Computed values

* ScAlCO (space group P63mc), holes: HSE06 + SOC Seebeck coefficient at 600 K (doping 1e+18 per cm³) 664 μV/K, Seebeck coefficient at 600 K (doping 1e+19 per cm³) 466 μV/K, Seebeck coefficient at 600 K (doping 1e+20 per cm³) 272 μV/K, Seebeck coefficient at 600 K (doping 1e+21 per cm³) 108 μV/K
* Y3Au3Sb4 (space group I-43d), valence-band holes: r²SCAN + SOC (remark: The undoped crystal's own electrons and holes change the coefficient by 10 μV/K or more up to 10¹⁸ per cm³ at 600 K and up to 10¹⁹ at 900 K, and the second set's often at heavier doping and lower temperature too. Those values, of which some even have their sign reversed, hang on the gap, and on giving electrons and holes the same relaxation time. r2SCAN usually makes a gap too narrow. HSE06 gives these bands a gap of 0.86 eV) Seebeck coefficient at 600 K (doping 1e+18 per cm³) 569 μV/K, Seebeck coefficient at 600 K (doping 1e+19 per cm³) 515 μV/K, Seebeck coefficient at 600 K (doping 1e+20 per cm³) 320 μV/K, Seebeck coefficient at 600 K (doping 1e+21 per cm³) 130 μV/K
* Rb2PdI2Br4 (space group I4/mmm), valence-band holes: r²SCAN + SOC (remark: The undoped crystal's own electrons and holes change the coefficient by 10 μV/K or more up to 10¹⁸ per cm³ at 300 K, up to 10¹⁹ at 600 K and up to 10²⁰ at 900 K, and the second set's often at heavier doping and lower temperature too. Those values, of which some even have their sign reversed, hang on the gap, and on giving electrons and holes the same relaxation time. r2SCAN usually makes a gap too narrow. HSE06 gives these bands a gap of 0.85 eV) Seebeck coefficient at 600 K (doping 1e+18 per cm³) -273 μV/K, Seebeck coefficient at 600 K (doping 1e+19 per cm³) 86 μV/K, Seebeck coefficient at 600 K (doping 1e+20 per cm³) 249 μV/K, Seebeck coefficient at 600 K (doping 1e+21 per cm³) 103 μV/K
* hexagonal HoH3, conduction electrons: hybrid DFT (HSE06) Seebeck coefficient at 600 K (doping 1e+18 per cm³) -28 μV/K, Seebeck coefficient at 600 K (doping 1e+19 per cm³) -220 μV/K, Seebeck coefficient at 600 K (doping 1e+20 per cm³) -105 μV/K
* Cd4BeS5 (space group I-4), valence-band holes: HSE06 + SOC Seebeck coefficient at 600 K (doping 1e+18 per cm³) 696 μV/K, Seebeck coefficient at 600 K (doping 1e+19 per cm³) 498 μV/K, Seebeck coefficient at 600 K (doping 1e+20 per cm³) 304 μV/K, Seebeck coefficient at 600 K (doping 1e+21 per cm³) 129 μV/K
* BiTe2 (space group C2/m), holes: r²SCAN + SOC (remark: The undoped crystal's own electrons and holes change the coefficient by 10 μV/K or more up to 10¹⁹ per cm³ at 300 K, up to 10¹⁹ at 600 K and up to 10²⁰ at 900 K, and the second set's often at heavier doping and lower temperature too. Those values hang on the gap, and on giving electrons and holes the same relaxation time. r2SCAN usually makes a gap too narrow. HSE06 gives these bands a gap of 0.15 eV) Seebeck coefficient at 600 K (doping 1e+18 per cm³) 4 μV/K, Seebeck coefficient at 600 K (doping 1e+19 per cm³) 101 μV/K, Seebeck coefficient at 600 K (doping 1e+20 per cm³) 172 μV/K, Seebeck coefficient at 600 K (doping 1e+21 per cm³) 71 μV/K
* Ge7Si25 (space group P1), electrons: r²SCAN + SOC (remark: The undoped crystal's own electrons and holes change the coefficient by 10 μV/K or more up to 10¹⁸ per cm³ at 600 K and up to 10¹⁹ at 900 K, and the second set's often at heavier doping and lower temperature too. Those values hang on the gap, and on giving electrons and holes the same relaxation time. r2SCAN usually makes a gap too narrow. HSE06 gives these bands a gap of 1.03 eV) Seebeck coefficient at 600 K (doping 1e+18 per cm³) -586 μV/K, Seebeck coefficient at 600 K (doping 1e+19 per cm³) -400 μV/K, Seebeck coefficient at 600 K (doping 1e+20 per cm³) -208 μV/K, Seebeck coefficient at 600 K (doping 1e+21 per cm³) -65 μV/K
* BaTa2O6 (space group Pmma), valence-band holes: HSE06 + SOC Seebeck coefficient at 600 K (doping 1e+18 per cm³) 798 μV/K, Seebeck coefficient at 600 K (doping 1e+19 per cm³) 600 μV/K, Seebeck coefficient at 600 K (doping 1e+20 per cm³) 401 μV/K, Seebeck coefficient at 600 K (doping 1e+21 per cm³) 201 μV/K
* Sr(OH)2·H2O (space group Pmc2_1), valence-band holes: r²SCAN + SOC Seebeck coefficient at 600 K (doping 1e+18 per cm³) 777 μV/K, Seebeck coefficient at 600 K (doping 1e+19 per cm³) 579 μV/K, Seebeck coefficient at 600 K (doping 1e+20 per cm³) 382 μV/K, Seebeck coefficient at 600 K (doping 1e+21 per cm³) 193 μV/K
* Bi2GeTe4 (space group R-3m), valence-band holes: HSE06 + SOC Seebeck coefficient at 600 K (doping 1e+18 per cm³) 68 μV/K, Seebeck coefficient at 600 K (doping 1e+19 per cm³) 215 μV/K, Seebeck coefficient at 600 K (doping 1e+20 per cm³) 195 μV/K, Seebeck coefficient at 600 K (doping 1e+21 per cm³) 74 μV/K
* SrAg2V4O12 (space group P4/nbm), conduction electrons: r²SCAN + SOC (remark: The electrons are so heavy that they may hop rather than move in bands, which the calculation assumes) Seebeck coefficient at 600 K (doping 1e+18 per cm³) -810 μV/K, Seebeck coefficient at 600 K (doping 1e+19 per cm³) -611 μV/K, Seebeck coefficient at 600 K (doping 1e+20 per cm³) -413 μV/K, Seebeck coefficient at 600 K (doping 1e+21 per cm³) -214 μV/K
* Bi14Mo5O36 (space group C2), conduction electrons: hybrid DFT (HSE06) Seebeck coefficient at 600 K (doping 1e+18 per cm³) -685 μV/K, Seebeck coefficient at 600 K (doping 1e+19 per cm³) -486 μV/K, Seebeck coefficient at 600 K (doping 1e+20 per cm³) -288 μV/K, Seebeck coefficient at 600 K (doping 1e+21 per cm³) -93 μV/K
* Cd2ZnSe2S (space group Cmc21), electrons: HSE06 + SOC Seebeck coefficient at 600 K (doping 1e+18 per cm³) -336 μV/K, Seebeck coefficient at 600 K (doping 1e+19 per cm³) -155 μV/K, Seebeck coefficient at 600 K (doping 1e+20 per cm³) -47 μV/K
* InGa7As8 (space group F-43m), valence-band holes: r²SCAN + SOC (remark: The undoped crystal's own electrons and holes change the coefficient by 10 μV/K or more up to 10¹⁸ per cm³ at 900 K, and the second set's often at heavier doping and lower temperature too. Those values hang on the gap, and on giving electrons and holes the same relaxation time. r2SCAN usually makes a gap too narrow. HSE06 gives these bands a gap of 1.00 eV) Seebeck coefficient at 600 K (doping 1e+18 per cm³) 549 μV/K, Seebeck coefficient at 600 K (doping 1e+19 per cm³) 360 μV/K, Seebeck coefficient at 600 K (doping 1e+20 per cm³) 184 μV/K, Seebeck coefficient at 600 K (doping 1e+21 per cm³) 75 μV/K
* Yb4Mg3H14 (space group P-62m), valence-band holes: r²SCAN + SOC (remark: The undoped crystal's own electrons and holes change the coefficient by 10 μV/K or more up to 10¹⁹ per cm³ at 300 K, up to 10²¹ at 600 K and up to 10²¹ at 900 K, and the second set's often at heavier doping and lower temperature too. Those values, of which some even have their sign reversed, hang on the gap, and on giving electrons and holes the same relaxation time. r2SCAN usually makes a gap too narrow. HSE06 gives these bands a gap of 1.83 eV; The holes are so heavy that they may hop rather than move in bands, which the calculation assumes) Seebeck coefficient at 600 K (doping 1e+18 per cm³) -338 μV/K, Seebeck coefficient at 600 K (doping 1e+19 per cm³) -343 μV/K, Seebeck coefficient at 600 K (doping 1e+20 per cm³) -384 μV/K, Seebeck coefficient at 600 K (doping 1e+21 per cm³) -218 μV/K
* BaBPO5 (space group P3121), electrons: HSE06 + SOC Seebeck coefficient at 600 K (doping 1e+18 per cm³) -490 μV/K, Seebeck coefficient at 600 K (doping 1e+19 per cm³) -295 μV/K, Seebeck coefficient at 600 K (doping 1e+20 per cm³) -122 μV/K
* KSb2 (space group C2/m), conduction electrons: HSE06 + SOC Seebeck coefficient at 600 K (doping 1e+18 per cm³) -442 μV/K, Seebeck coefficient at 600 K (doping 1e+19 per cm³) -261 μV/K, Seebeck coefficient at 600 K (doping 1e+20 per cm³) -135 μV/K, Seebeck coefficient at 600 K (doping 1e+21 per cm³) -58 μV/K
* YBi2O4F (space group P4/mmm), holes: HSE06 + SOC Seebeck coefficient at 600 K (doping 1e+18 per cm³) 738 μV/K, Seebeck coefficient at 600 K (doping 1e+19 per cm³) 540 μV/K, Seebeck coefficient at 600 K (doping 1e+20 per cm³) 342 μV/K, Seebeck coefficient at 600 K (doping 1e+21 per cm³) 149 μV/K
* Zn3Al2S6 (space group R3), valence-band holes: r²SCAN + SOC Seebeck coefficient at 600 K (doping 1e+18 per cm³) 694 μV/K, Seebeck coefficient at 600 K (doping 1e+19 per cm³) 495 μV/K, Seebeck coefficient at 600 K (doping 1e+20 per cm³) 298 μV/K, Seebeck coefficient at 600 K (doping 1e+21 per cm³) 116 μV/K
* CdPdF6 (space group R-3), valence-band holes: r²SCAN + SOC (remark: The holes are so heavy that they may hop rather than move in bands, which the calculation assumes) Seebeck coefficient at 600 K (doping 1e+18 per cm³) 829 μV/K, Seebeck coefficient at 600 K (doping 1e+19 per cm³) 631 μV/K, Seebeck coefficient at 600 K (doping 1e+20 per cm³) 432 μV/K, Seebeck coefficient at 600 K (doping 1e+21 per cm³) 233 μV/K
* La4N2Te2S (space group C2/m), electrons: r²SCAN + SOC (remark: The undoped crystal's own electrons and holes change the coefficient by 10 μV/K or more up to 10¹⁹ per cm³ at 900 K, and the second set's often at heavier doping and lower temperature too. Those values hang on the gap, and on giving electrons and holes the same relaxation time. r2SCAN usually makes a gap too narrow. HSE06 gives these bands a gap of 1.10 eV) Seebeck coefficient at 600 K (doping 1e+18 per cm³) -610 μV/K, Seebeck coefficient at 600 K (doping 1e+19 per cm³) -417 μV/K, Seebeck coefficient at 600 K (doping 1e+20 per cm³) -222 μV/K, Seebeck coefficient at 600 K (doping 1e+21 per cm³) -56 μV/K
* SnSe2 (space group R-3m), valence-band holes: r²SCAN + SOC (remark: The undoped crystal's own electrons and holes change the coefficient by 10 μV/K or more up to 10¹⁹ per cm³ at 600 K and up to 10²⁰ at 900 K, and the second set's often at heavier doping and lower temperature too. Those values, of which some even have their sign reversed, hang on the gap, and on giving electrons and holes the same relaxation time. r2SCAN usually makes a gap too narrow. HSE06 gives these bands a gap of 0.95 eV) Seebeck coefficient at 600 K (doping 1e+18 per cm³) 168 μV/K, Seebeck coefficient at 600 K (doping 1e+19 per cm³) 574 μV/K, Seebeck coefficient at 600 K (doping 1e+20 per cm³) 396 μV/K, Seebeck coefficient at 600 K (doping 1e+21 per cm³) 201 μV/K
* Au2P3 (space group C2/m), valence-band holes: HSE06 + SOC Seebeck coefficient at 600 K (doping 1e+18 per cm³) -14 μV/K, Seebeck coefficient at 600 K (doping 1e+19 per cm³) 12 μV/K, Seebeck coefficient at 600 K (doping 1e+20 per cm³) 117 μV/K, Seebeck coefficient at 600 K (doping 1e+21 per cm³) 45 μV/K
* CaO2 (space group I4/mmm), holes: r²SCAN + SOC Seebeck coefficient at 600 K (doping 1e+18 per cm³) 813 μV/K, Seebeck coefficient at 600 K (doping 1e+19 per cm³) 615 μV/K, Seebeck coefficient at 600 K (doping 1e+20 per cm³) 417 μV/K, Seebeck coefficient at 600 K (doping 1e+21 per cm³) 223 μV/K